When GaGe2Si15Te2 (space group C2/m) is calculated with r2SCAN+D4, the volume of the conventional unit cell (Z = 4) is 1768 Å³.
When TlCsSe (space group C2/m, #12) is calculated with rMS-RPBEl, the unit cell volume is 550.4 Å³ and the number of atoms in the cell is 12.
We ran DFT-r2SCAN on weberite Cd₂Sb₂O₇ and found that its cell volume is 547.4 Å³, its number of atoms in the cell is 44 and its volume per atom is 12.44 Å³.
We ran SCAN+rVV10 on NiZnTa (space group P6₃/mmc, #194) and found that its volume of the unit cell (6 atoms) is 81.57 Å³.
When SrIr2Al9 (space group I41/amd) is calculated with DFT-r2SCAN, the unit-cell volume (48 atoms) is 808.8 Å³.
We ran DFT-r2SCAN on LuBeAl20B41 (space group P-6) and found that its volume of the conventional unit cell is 544.3 Å³, its number of atoms in the cell is 63 and its volume per atom is 8.640 Å³.
We ran DFT-HSE06 on FeSi₅ (space group I4/mcm, #140) and found that its unit-cell volume (Z = 4) is 306.5 Å³.
When AuPd₂Zr (space group I4/mmm, #139) is calculated with r2SCAN-L, the volume of the unit cell (Z = 2) is 136.2 Å³.